Computed values

At the HSE06 level, Ag2CdSiSSe3 (Cm, No. 8) shows a unit cell volume of 400.2 Å³ and a number of formula units Z of 2. At the r2SCAN level, CoNiZn2 (I4/mmm, No. 139) shows a unit-cell volume of 91.48 Å³, a number of formula units Z of 2 and a volume per atom of 11.43 Å³. At the PBE level, LaTiAl2O6 (P4/mmm, No. 123) shows a unit cell volume (10 atoms) of 102.7 Å³ and a volume per atom of 10.27 Å³. At the r2SCAN+rVV10 level, LuYCl6 (C2, No. 5) shows a unit-cell volume (16 atoms) of 465.3 Å³. According to PET-MAD-S 1.6 (machine-learned potential), Ga5B3P8 (R3m) has a unit cell volume (hexagonal axes) of 809.5 Å³ and a number of formula units Z of 3. At the LDA level, pyrite-type FeTe2 (Pa-3) shows a unit cell volume (Z = 4) of 230.5 Å³. According to PBEsol, In2SbBi (R3m, No. 160) has a unit cell volume (hexagonal axes) of 434.9 Å³ and a number of atoms in the cell of 12. At the PBE level, cubic AlAs shows a unit cell volume of 188.5 Å³ and a number of atoms in the cell of 8. At the r2SCAN level, Na2CuF4 (P21/c, No. 14) shows a unit cell volume of 166.4 Å³ and a number of atoms in the cell of 14. At the PBE level, Ca(HF2)2 (Fddd, No. 70) shows a cell volume V of 623.3 Å³ and a number of atoms in the cell of 56. At the GFN1-xTB (tight binding) level, TaW2MoS8 (Pmm2, No. 25) shows a volume of the conventional unit cell (Z = 1) of 203.2 Å³ and a volume per atom of 16.94 Å³. According to LDA, Mg3Ca (Pm-3m, No. 221) has a volume of the unit cell of 100.9 Å³, a number of formula units Z of 1 and a volume per atom of 25.22 Å³. At the LDA level, HoAu2 (I4/mmm, No. 139) shows a cell volume V (6 atoms) of 115.6 Å³. According to r2SCAN+U, Mn2Ti3N5 (R-3m) has a unit cell volume (hexagonal axes) of 302.7 Å³ and a number of formula units Z of 3. According to HSEsol, InSnAu4Sb2Bi4 (Pm) has a volume of the unit cell (Z = 1) of 316.6 Å³. According to PBE, Sr2MnRu3Ge4 (C2, No. 5) has a cell volume (Z = 2) of 414.6 Å³ and a volume per atom of 20.73 Å³. At the r2SCAN level, CuZn7 (Fm-3m, No. 225) shows a unit cell volume of 436.8 Å³, a number of formula units Z of 4 and a volume per atom of 13.65 Å³. At the PBE level, YAlBN3 (P3m1, No. 156) shows a volume of the unit cell (Z = 1) of 68.52 Å³. According to PBEsol, Rb2CaMgAs2 (P-4m2, No. 115) has a unit cell volume (Z = 1) of 185.4 Å³. At the r2SCAN level, Y2SeS (R3m, No. 160) shows a unit cell volume (hexagonal axes) of 272.8 Å³ and a number of formula units Z of 3. According to SCAN, HfRuRhGa (F-43m, No. 216) has a volume of the unit cell of 237.6 Å³, a number of formula units Z of 4 and a volume per atom of 14.85 Å³. According to r2SCAN, PbB2O4 (P21/c, No. 14) has a cell volume of 296.8 Å³ and a number of atoms in the cell of 28. At the r2SCAN level, Li4Tm3YSe8 (R-3m, No. 166) shows a unit cell volume (hexagonal axes, Z = 3) of 1086 Å³ and a volume per atom of 22.62 Å³. At the SevenNet-0 (machine-learned potential) level, Li2BiNbO6 (R-3, No. 148) shows a conventional cell volume (hexagonal axes) of 352.6 Å³ and a number of formula units Z of 3.